First-principles data

r²SCAN predicts that Ca2PtAuAl4 (space group No. 38) has a Fermi-level density of states of 0.38 per eV per atom. HSE predicts that the V_P–Sn_In center in ZB indium phosphide (remark: shallow levels aren't counted) has a highest charge state in which the defect is stable of 2 e and a minimum stable defect charge q of 0 e. r2SCAN+rVV10 gives SrAc2S4 (space group No. 122) an in-plane (ab) electron effective mass of 0.72 m_0 and an electron effective mass me* along the c direction of 0.45 m_0. r2SCAN+rVV10 gives amorphous Te72Ge12Sb11Se5 (remark: a learned potential made the glass) a mass density ρm of 5.62 g/cm^3. r2SCAN with HSE06 band edges predicts that Nb3Ga/Ga2AsSb (110) (remark: this method failed its lab check) has a Schottky barrier Φn of -0.07 eV and a Schottky barrier Φp of 0.48 eV. r²SCAN predicts that TiRu3Si2 (space group No. 123) has a net magnetic moment μ of 0.00 Bohr magnetons per atom. r²SCAN predicts that Ti2AgN (space group No. 63) has a Vzz(Ag) of 7.38 ×10²¹ V/m², an EFG asymmetry parameter η at the Ag site of 0.43, a Vzz(N) of 0.71 ×10²¹ V/m², an EFG asymmetry parameter η at the N site of 0.17, a N quadrupolar coupling constant CQ (absolute value) of 0.350 MHz and a highest N NQR frequency of 0.278 MHz. r2SCAN+rVV10 gives Gd2SbI2 (space group P-3m1) a Vzz(Gd) of -0.43 ×10²¹ V/m², an EFG asymmetry parameter η at the Gd site of 0.00, a Gd quadrupolar coupling constant CQ (absolute value) of 13.2 MHz, a highest Gd NQR frequency of 6.59 MHz, a Vzz(Sb) of 1.06 ×10²¹ V/m² and an EFG asymmetry parameter η at the Sb site of 0.00.